Calculated properties

monoclinic NbTeSeBr₂ (space group C2/m, monoclinic) / r²SCAN+rVV10 / cell volume (20 atoms): 550.6 Å³ / volume per atom: 27.53 Å³
trigonal AlBSb₂ (space group P3m1, trigonal) / DFT (PBE) / cell volume (Z = 1): 96.44 Å³
BaPbTi2O6 (space group Fm-3m) / DFT (PBE) / cell volume (40 atoms): 511.1 Å³
monoclinic Ge₆Sn₂Se₇Te (space group Pm, monoclinic) / r2SCAN meta-GGA / cell volume: 406.4 Å³ / number of formula units Z: 1
monoclinic Y₃Sc(OH)₁₂ (space group Pm, monoclinic) / vdW-DF3-opt2 / cell volume: 231.3 Å³ / number of atoms in the cell: 28 / volume per atom: 8.260 Å³
hexagonal LaPtAu (space group P6₃/mmc, hexagonal) / r2SCAN meta-GGA / cell volume: 140.9 Å³ / number of atoms in the cell: 6
Sb3Ga3N5As (space group P3m1) / rev-vdW-DF2 / cell volume: 211.0 Å³ / number of formula units Z: 1
tetragonal ErPdAsP (space group P4/nmm, tetragonal) / r2SCAN meta-GGA / cell volume: 147.4 Å³ / number of atoms in the cell: 8